Simulation summary

PdSi$_{64}$ (P-43m) by DFT (r2SCAN) => bulk modulus B$_0$ 97 GPa
Lu$_2$ZrS$_5$ (Pnma) by r2SCAN+rVV10 => bulk modulus B$_0$ 97 GPa
Hf$_2$Ru$_6$B (Fm-3m) by hybrid DFT (HSE06) => bulk modulus B$_0$ 268 GPa
Ba$_2$GaAgO$_4$ (P4/mmm), on the lattice of Ba2ScAgO4 by DFT (r2SCAN) => bulk modulus B$_0$ 64 GPa
C$_{14}$H$_8$CuN$_6$O$_2$ (P-1) by r2SCAN+rVV10 => bulk modulus B$_0$ 16 GPa
haydeeite (Cu$_3$Mg(OH)$_6$Cl$_2$) by r2SCAN+rVV10 => bulk modulus B$_0$ 52 GPa
ZrTa2 (P-3m1) by r2SCAN+D4 => bulk modulus B$_0$ 153 GPa
K$_2$NpO$_4$ (I4/mmm) by r2SCAN+rVV10 => bulk modulus B$_0$ 70 GPa
Hf$_2$RhAu (C2/m) by DFT (r2SCAN) => bulk modulus B$_0$ 163 GPa
CsGdSeS (P2/m) by DFT (r2SCAN) => bulk modulus B$_0$ 40 GPa
AgInSb (Ima2) by PET-OMAD-S (machine-learned potential) => bulk modulus B$_0$ 68 GPa
AuAg$_4$ (Immm) by DFT (PBEsol) => bulk modulus B$_0$ 130 GPa
LaRuRh$_2$B (P4/mmm) by DFT (r2SCAN) => bulk modulus B$_0$ 180 GPa
TaAu$_4$ (I4/m) by DFT (r2SCAN) => bulk modulus B$_0$ 184 GPa
Ru$_2$FeAl (P4/mmm) by DFT (r2SCAN) => bulk modulus B$_0$ 230 GPa
ThMn$_2$Ge$_2$ (I4/mmm) by DFT (r2SCAN) => bulk modulus B$_0$ 98 GPa
Sc2TiN3 (P-3m1) by DFT (r2SCAN) => bulk modulus B$_0$ 240 GPa
Heusler Cu$_2$HfAl by DFT (r2SCAN) => bulk modulus B$_0$ 149 GPa
Ni3Te2 (P21/m) by DFT (r2SCAN) => bulk modulus B$_0$ 78 GPa
Sc2Rh2Al (Immm) by DFT (r2SCAN) => bulk modulus B$_0$ 133 GPa
ScCu$_4$P$_2$ (P4$_2$/mnm) by DFT (r2SCAN) => bulk modulus B$_0$ 141 GPa
UBC (Cmcm) by DFT (r2SCAN) => bulk modulus B$_0$ 187 GPa
Sc$_4$RhCu$_2$Al (R-3m) by DFT (r2SCAN) => bulk modulus B$_0$ 101 GPa
rock-salt CsF (Fm-3m) by DFT (r2SCAN) => bulk modulus B$_0$ 26 GPa; vs observed: bulk modulus = 25 GPa